DFT results

Crystal	Symmetry	Method	Remark	Magnetic moment per formula unit [μB]
trirutile NiTa2O6	-	LDA	in its own antiferromagnetic order	0.00
BaLaCuS3	Cmcm	r2SCAN	-	0.00
K16Na16SiO3(TeO3)15	P3	r2SCAN	-	0.00
FeCrV2O8	P1	r2SCAN+U	the magnetic order is undecided	0.00
SrMnRhGe2	I-4m2	r2SCAN	other calculations of this phase find no net moment	2.83
inverse Heusler Mn2CoSi	-	OFR2	doubtful	3.0
KLaS2	R-3m	HSE06	-	0.00
K2LiCoH6	P-3m1	PBE	-	0.00
CoPtNi3	R3m	HSE06	another spin order may be lower	4.73
Cs3Au3Bi2	R-3m	r2SCAN	-	0.00
Zr2Nb5Zn	P4mm	r2SCAN	-	0.00
Hf3Se	Cmcm	r2SCAN+rVV10	-	0.00
Mn2FePt9	P-3m1	r2SCAN	another spin order may be lower	14.02
BiCuTe2	Pnma	r2SCAN	-	0.00
LiBrO4	I-4	r2SCAN	-	0.00
PuFeC2	P4/nmm	r2SCAN	-	0.00